Calculated properties

Sb2Te3 (space group No. 43)
functional: PET-MAD-S 1.6 (machine-learned potential)
volume of the unit cell (Z = 8): 1368 Å³

K2SnHfSe4 (space group Imma)
functional: r2SCAN meta-GGA
unit cell volume (Z = 4): 893.3 Å³